| formula | space group | theory | remark | result |
|---|---|---|---|---|
| tetragonal PtFe3 | P4/mmm, #123 | PBEsol | - | cell volume V (4 atoms) 49.47 Å³ |
| trigonal ZrSiC2 | P3m1, #156 | RPBE | - | cell volume V 164.0 Å³; number of atoms in the cell 12 |
| monoclinic K24Mo11O45 | Pm, #6 | r2SCAN | - | volume of the unit cell (Z = 1) 1515 Å³; volume per atom 18.94 Å³ |
| Mo3SnS7Te | P3m1 | LDA | - | unit cell volume (12 atoms) 225.0 Å³; volume per atom 18.75 Å³ |
| trigonal Mo2S3Se | P3m1, #156 | PET-MAD-S 1.6+D3(BJ) (machine-learned potential) | - | unit cell volume 110.8 Å³; number of formula units Z 1 |
| monoclinic Ca3NbVO8 | Cm, #8 | PET-OMat-S (machine-learned potential) | - | volume of the conventional unit cell (26 atoms) 379.4 Å³; volume per atom 14.59 Å³ |
| LaYLuScO6 | R3 | PW91 | - | cell volume V (hexagonal axes) 482.8 Å³; number of formula units Z 3; volume per atom 16.09 Å³ |
| orthorhombic TiZnSn6 | Aea2, #41 | r2SCAN | - | cell volume (32 atoms) 792.6 Å³ |
| monoclinic Sr2InTaO6 | C2/m, #12 | r2SCAN | - | cell volume (20 atoms) 268.8 Å³; volume per atom 13.44 Å³ |
| monoclinic Ge2S3Te | Pm, #6 | optB88-vdW | - | conventional cell volume 139.4 Å³; number of formula units Z 1; volume per atom 23.24 Å³ |
| monoclinic FeCo3B4 | Pm, #6 | r2SCAN | - | volume of the unit cell 61.44 Å³; number of formula units Z 1; volume per atom 7.680 Å³ |
| tetragonal HfTaC2 | P4/mmm, #123 | PBEsol | - | unit cell volume 46.01 Å³; number of formula units Z 1; volume per atom 11.50 Å³ |
| rhombohedral Hg4Se3Te | R3m, #160 | r2SCAN | - | unit-cell volume (hexagonal axes) 746.6 Å³; number of formula units Z 3 |
| monoclinic Mo2Sb3 | C2/m, #12 | PET-MAD-S 1.6 (machine-learned potential) | - | volume of the unit cell 432.3 Å³; number of atoms in the cell 20 |
| Cu3TaSeS2Te | Cm | optB88-vdW | - | volume of the conventional unit cell (Z = 2) 369.5 Å³ |
| Au2AgZn | Pm | r2SCAN | - | cell volume V (4 atoms) 66.70 Å³ |
| Zr7W2Ge2C8 | P63/mmc | r2SCAN | - | conventional cell volume 510.3 Å³; number of atoms in the cell 38 |
| rhombohedral TaNb3C2N2 | R-3m, #166 | MACE-MPA-0 (machine-learned potential) | - | volume of the unit cell (hexagonal axes, 24 atoms) 267.7 Å³; volume per atom 11.15 Å³ |
| orthorhombic Sc2InGaN4 | Ima2, #46 | PBEsol | - | volume of the conventional unit cell 439.5 Å³; number of formula units Z 4 |
| orthorhombic Sn4SiGe3O16 | Immm, #71 | rigid-ion Morse (force field) | - | unit cell volume 503.9 Å³; number of atoms in the cell 48 |
| CrB-type SrSi | Cmcm | PBEsol | - | unit cell volume 213.8 Å³; number of atoms in the cell 8 |
| BaRh | Cmcm | r2SCAN | - | cell volume 244.0 Å³; number of atoms in the cell 8; volume per atom 30.50 Å³ |
| A15 vanadium-gallium | - | LDA | - | unit cell volume 102.3 Å³; number of atoms in the cell 8; volume per atom 12.78 Å³ |
| B2 WMo | Pm-3m | r2SCAN | - | unit-cell volume (2 atoms) 31.52 Å³ |
| trigonal Li2Y(BH4)S2 | P3, #143 | r2SCAN0 | - | volume of the unit cell (10 atoms) 125.2 Å³ |
| cubic Rb2NaRhF6 | Fm-3m, #225 | r2SCAN | - | unit cell volume (Z = 4) 607.6 Å³ |
| monoclinic Hf3Zr3P2As2 | Cm, #8 | PET-OMat-S (machine-learned potential) | doubtful: it relaxed to a cell whose proportions differ from the given one's by over 8% | cell volume (20 atoms) 399.1 Å³ |
| rhombohedral Ba2SrRuSe6 | R-3, #148 | r2SCAN | doubtful | unit cell volume (hexagonal axes, 30 atoms) 892.8 Å³ |
| Cd2SeTe | P3m1 | WC | - | cell volume 123.7 Å³; number of formula units Z 1 |
| Cu4TiS4 | Cmc21 | PBE | - | conventional cell volume (Z = 4) 661.0 Å³; volume per atom 18.36 Å³ |
| monoclinic Pt2AgCu4Al3 | Cm, #8 | PBE | - | conventional cell volume 301.2 Å³; number of atoms in the cell 20 |
| monoclinic CoTi6N3 | P2_1/m, #11 | r2SCAN | - | unit cell volume 239.4 Å³; number of formula units Z 2 |